Calculated properties

We ran PBEsol on monoclinic BiScNa₂S₄ (space group P2/m) (remark: without LO-TO splitting) and found that its highest Γ-point phonon frequency is 286 cm-1.
We ran r²SCAN on tetragonal Ga₄Ir₃MgLa₂ (space group P4̄m2) (remark: elastically unstable) and found that its elastic constant C11 is 111 GPa, its elastic constant C12 is 125 GPa, its elastic constant C13 is 107 GPa, its elastic constant C33 is 152 GPa, its elastic constant C44 is 42.8 GPa and its elastic constant C66 is 17.2 GPa.